Computed values

At the r2SCAN+D3(BJ)-ATM+SOC level, As1 In4 N1 Sb2 in Pm shows a N(E) within ~0.4 eV of E$_F$ of 0.105 states/eV per atom and an energy relative to the composition-weighted average of In$_4$NSb$_3$ and In$_4$NAs$_3$ in their Pmm2 forms of 0.383 meV atom⁻¹. According to HISS, Zn substituting for Cu in PdCu4In in F-43m (1 in 16) has a N(E) within ~0.4 eV of E$_F$ of 0.257 states/eV per atom. At the HSE06 level, Ta substituting for Nb in ZrNbAlC in P63mc (1 in 8) shows a N(E) within ~0.4 eV of E$_F$ of 0.263 states/eV per atom. At the MS-B86bl level, As1 Cu1 Zr4 in P4/mcc shows a N(E) within ~0.4 eV of E$_F$ of 0.897 states/eV per atom. According to r2SCAN, β′-TiCu$_4$ has a N(E) within ~0.4 eV of E$_F$ of 0.523 states/eV per atom. At the LDA level, Ca1 Cu3 O6 Sn2 in P4mm shows a N(E) within ~0.4 eV of E$_F$ of 0.374 states/eV per atom. At the LDA level, a neutral P interstitial in Ag8 P1 in I4/mmm (27-atom cell) shows a N(E) within ~0.4 eV of E$_F$ of 0.272 states/eV per atom. At the r2SCAN+D3(BJ) level, Hf3VS4Se4 in Pm shows a N(E) within ~0.4 eV of E$_F$ of 0.288 states/eV per atom, a spin polarization P close to the Fermi level of 68.46 % and a maximum spin magnetic moment on a single atom of 1.412 μ_B. At the r2SCAN level, ordered CdCuAs$_{0.75}$P$_{0.25}$ in I4mm (on the lattice of Mg4Cu4As3P) shows a N(E) within ~0.4 eV of E$_F$ of 0.230 states/eV per atom. According to optB88-vdW, La2 N4 V1 W1 in P4/mmm (1 + 1 superlattice) has a N(E) within ~0.4 eV of E$_F$ of 0.353 states/eV per atom. At the TASK level, SnPt3Te8 in P2/m (-1.5% biaxial strain in the (010) plane) shows a N(E) within ~0.4 eV of E$_F$ of 0.279 states/eV per atom. According to PBEsol, tungsten diboride (WB$_2$) in C2/m has a N(E) within ~0.4 eV of E$_F$ of 0.276 states/eV per atom. According to BEEF-vdW, a 2D sheet of Pt1 Se6 Ta2 has a N(E) within ~0.4 eV of E$_F$ of 0.175 states/eV per atom. According to r2SCAN, Ba5Al6 in P-6m2 has a N(E) within ~0.4 eV of E$_F$ of 0.637 states/eV per atom. According to r2SCAN, Co1 Si2 Ta1 Zr1 in I-4m2 has a N(E) within ~0.4 eV of E$_F$ of 0.547 states/eV per atom, a spin polarization P close to the Fermi level of 2.11 % and a maximum spin magnetic moment on a single atom of 1.522 μ_B. According to LDA, Mo1 Nb1 Se4 in Amm2 has a N(E) within ~0.4 eV of E$_F$ of 0.417 states/eV per atom. At the PBEsol level, a Co atom occupying a Fe lattice site in Cu1 Fe1 Sb1 in R-3m (1 in 8) shows a N(E) within ~0.4 eV of E$_F$ of 0.768 states/eV per atom, a spin polarization P close to the Fermi level of -34.76 %, a net magnetic moment of the simulation cell (spin only) of 11.76 μ_B and a maximum spin magnetic moment on a single atom of 1.811 μ_B. According to r2SCAN, a neutral Y monovacancy (9-fold site) in Al2 In1 Y5 in Fmmm (32-atom cell) has a N(E) within ~0.4 eV of E$_F$ of 0.882 states/eV per atom. According to HSE06, neutral interstitial H in Hf6 In2 Pd1 in P-62m (27-atom cell) has a N(E) within ~0.4 eV of E$_F$ of 0.604 states/eV per atom. At the WC level, Ga6 Ir2 Rh1 in P-3m1 shows a N(E) within ~0.4 eV of E$_F$ of 0.422 states/eV per atom. According to LDA, a Si atom occupying a Sb lattice site (site 1 of 2) in Co1 Mn1 Sb1 in Fm-3m (1 in 8) has a N(E) within ~0.4 eV of E$_F$ of 0.524 states/eV per atom, a spin polarization P close to the Fermi level of 11.33 %, a net magnetic moment of the simulation cell (spin only) of 28.98 μ_B and a maximum spin magnetic moment on a single atom of 3.324 μ_B. At the r2SCAN+SOC level, ordered Cd$_{0.75}$Hg$_{0.25}$BiAs in P3m1 shows a N(E) within ~0.4 eV of E$_F$ of 0.403 states/eV per atom and an energy relative to the composition-weighted average of HgBiAs and CdBiAs in their P3m1 forms of 1.267 meV atom⁻¹. According to LDA, La2LuY3Bi6 in C2/m has a N(E) within ~0.4 eV of E$_F$ of 0.183 states/eV per atom. According to SOGGA, Sc3Pt2Ga in Immm has a N(E) within ~0.4 eV of E$_F$ of 0.556 states/eV per atom. At the HISS level, neutral interstitial H in padmaite (PdBiSe) (24-atom cell) shows a N(E) within ~0.4 eV of E$_F$ of 0.287 states/eV per atom. According to HSEsol, neutral Ge on the Si site (site 3 of 5) in Ge1 Si5 V1 W2 in I4mm (36-atom cell) has a N(E) within ~0.4 eV of E$_F$ of 0.204 states/eV per atom. According to PBEsol, Sc4CuAuZnAl in P3m1 (3 + 3 superlattice) has a N(E) within ~0.4 eV of E$_F$ of 0.869 states/eV per atom. At the LDA level, Mo2Re2S5TeSe2 in Pm (+0.5% uniaxial strain along [100]) shows a N(E) within ~0.4 eV of E$_F$ of 0.437 states/eV per atom. According to HSE03, a Fe atom occupying a Co lattice site in B1 Co1 Ni1 in Fdd2 (1 in 8) has a N(E) within ~0.4 eV of E$_F$ of 0.292 states/eV per atom, a spin polarization P close to the Fermi level of -1.42 %, a net magnetic moment of the simulation cell (spin only) of 9.025 μ_B and a maximum spin magnetic moment on a single atom of 2.858 μ_B. At the HSE06 level, Ba1 Ga1 Pt1 Sn2 in I4mm shows a N(E) within ~0.4 eV of E$_F$ of 0.310 states/eV per atom. According to r2SCAN, an Ag atom occupying an Ir lattice site (site 1 of 3) in Ir4 La2 Sb3 Sc1 in C222 (1 in 12) has a N(E) within ~0.4 eV of E$_F$ of 0.581 states/eV per atom. At the r2SCAN level, W2NCl8 in P-1 shows a N(E) within ~0.4 eV of E$_F$ of 0.484 states/eV per atom.